Simulation summary

crystal & space group & functional & remark & result \\
\hline
Al (aluminum) & - & RPBE & - & cell volume V 66.90 Å³; number of atoms in the cell 4 \\
HfZrC2 & P-6m2 & PBEsol & - & cell volume V 49.76 Å³; number of formula units Z 1 \\
AgZnIn2 & R-3m & r2SCAN & - & cell volume (hexagonal axes, 12 atoms) 247.6 Å³ \\
AgMg2InSe4 & Pmn21 & r2SCAN+rVV10 & - & conventional cell volume 429.4 Å³; number of formula units Z 2 \\
Au3Ag & Pmm2 & EAM (force field) & - & unit cell volume 67.57 Å³; number of atoms in the cell 4 \\
Hf2Pt2GaBi & Cm & r2SCAN & - & cell volume 251.8 Å³; number of atoms in the cell 12 \\
ordered PdGe1.5Si0.5 & Aem2 & PET-OMat-S (machine-learned potential) & - & cell volume V (24 atoms) 417.5 Å³ \\
LaPt2Sn & R-3m & PBEsol & - & unit cell volume (hexagonal axes) 264.0 Å³; number of formula units Z 3; volume per atom 22.00 Å³ \\
In3VO4 & Imm2 & PET-OMAD-S (machine-learned potential) & - & cell volume V (Z = 2) 295.0 Å³ \\
Y2InGaN4 & Amm2 & PBEsol & - & cell volume V 248.5 Å³; number of formula units Z 2 \\
MgCd2Se3 & Cmc21 & PET-OMat-S (machine-learned potential) & - & cell volume 692.9 Å³; number of formula units Z 4 \\
WCoCuAl & P4mm & MACE-MPA-0 (machine-learned potential) & doubtful: it relaxed to a cell whose proportions differ from the given one's by over 8% & conventional cell volume (Z = 1) 52.18 Å³ \\
C11b niobium disilicide & I4/mmm & r2SCAN+rVV10 & - & cell volume 87.48 Å³; number of formula units Z 2; volume per atom 14.58 Å³ \\
BaCaSi4 & P2/m & PBE & - & volume of the unit cell (6 atoms) 143.3 Å³ \\
Y2TeS & R3m & r2SCAN & - & unit cell volume (hexagonal axes) 300.1 Å³; number of formula units Z 3 \\
Zr2CS2 & I4/mmm & r2SCAN+rVV10 & - & cell volume (10 atoms) 208.4 Å³ \\